DFT results

We ran r2SCAN with HSE06 band edges on Er on Lu's site in scheelite LuNbO4 in I41/a (in the growth that favours it most) (remark: further charges may be stable) and found that its defect formation energy E^f for a mid-gap Fermi level is 0.07 eV.
When K substituting for Ti in Ti<sub>2</sub>Rh in I4/mmm (1 out of 18) is calculated with DFT-PBEsol, the density of electronic states g(E) within roughly 0.4 eV on either side of the Fermi level is 0.794 states/eV per atom.